DFT results

NiAs2O6 [P-31m] | r²SCAN+U shifted to the HSE06 gap | n⊥c (λ = 589 nm) 1.98 | nc(589 nm) 1.92
cubic GaN(100)/Cu₂CdGeTe₄(001) heterostructure | r²SCAN+rVV10 with HSE06 band edges | valence band offset (GaN relative to Cu₂CdGeTe₄) -2.43 eV | conduction band offset (GaN relative to Cu₂CdGeTe₄) 0.05 eV
Mg₂AgAlTe₄ [I4̄2m] | GGA-PBEsol (remark: without LO-TO splitting) | highest phonon wavenumber at q = 0 (without LO–TO splitting) 304 cm-1
BaZn₂(AsO₄)₂ [R3̄], calculated at 600 K | r²SCAN | force from third-order IFCs as % of that from second-order IFCs at classical thermal displacements 23 | percent 4-phonon contribution to τ⁻¹ of heat-carrying phonons 20 | wave-like tunneling share of κL in percent 37